DFT results

Formula & Space group & Theory & Result \\
\hline
ZnCr3O(PO4)3 & P21/m, #11 & r2SCAN+U & cell volume V 462.0 Å³; number of formula units Z 2 \\
ordered GaP0.75As0.25 & Amm2, #38 & optB86b-vdW & cell volume V (16 atoms) 337.8 Å³ \\